DFT results

AsBiSe₂Te, two-dimensional crystal, bilayer, 180° twist, Te on top of Se / r²SCAN (remark: doubtful) / conduction band minimum below the vacuum level: 5.29 eV
AsBe₂GaTe₂ (P3m1) / r²SCAN / ρ: 5.09 g cm⁻³ / energy of cohesion: 3.42 eV per atom
ordered Mg₀.₇₅Zn₀.₂₅O (Pmm2) / PBEsol / static dielectric constant κ: 8.8
Al₃AuGd (P4/nmm) / r²SCAN / volume: 19.7 Å3/atom
Cl₄CuFe (C222₁) / r2SCAN+U+rVV10 / heat of formation: -0.95 eV per atom
BiCs₂F₆Rb (Fm-3m) / r²SCAN / magnetic moment: 0.00 μB per atom
PtRu₃ (P-6m2) / PET-OMAD-S (machine-learned potential) / lowest q = 0 optical phonon frequency ν_opt (minus sign if imaginary): 88.13 1/cm
rock-salt SeSn / HSE06 with spin-orbit coupling / HSE06+SOC band gap: 0.20 eV / E_inv (HSE06, negative for inverted bands): -0.56 eV / topological gap (HSE06): 0.00 eV
Br₆MnRb₂Ti (Pmma) / r2SCAN+U+rVV10 / ρ: 4.08 g cm⁻³ / signed distance to the hull of all other phases (positive above): -6 meV/atom
As₂K₂Pt (Cmcm) / PBE / volume: 29.1 Å3/atom
Ga3PAsSb (Imm2) / PET-OMat-S (machine-learned potential) / lowest q = 0 optical phonon frequency ν_opt (minus sign if imaginary): 59.77 1/cm
GaSn₃Y₂ (Amm2) / r²SCAN / heat of formation: -0.59 eV per atom
BaCO₃ (R3m) / G₀W₀@r2SCAN (with r2SCAN's spin-orbit coupling added) / theoretical spin-orbit-corrected G0W0 minimum direct gap: 7.94 eV / theoretical E_g,dir − E_g (G0W0+SOC): 0.20 eV
HfIr3 (Pm-3m), +2.4% biaxial strain in the (001) plane, other dimensions held / PBEsol / lowest q = 0 optical phonon frequency ν_opt (minus sign if imaginary): 117.5 1/cm / phonon-induced electrical resistivity parallel to the basal plane at 300 K: 13.20 μΩ-cm / c-axis ρ_e-ph at 300 K: 12.44 μΩ-cm / λ: 0.395 / conduction-electron mean free path at 300 K: 7.973 nm
Heusler Ag₂LiSn (Fm-3m) / PET-OMat-S (machine-learned potential) / lowest q = 0 optical phonon frequency ν_opt (minus sign if imaginary): 78.28 1/cm
K₂Pd₃Se₄ (Fddd) / r²SCAN / ρ: 5.09 g cm⁻³ / signed distance to the hull of all other phases (positive above): -46 meV/atom / energy of cohesion: 3.49 eV per atom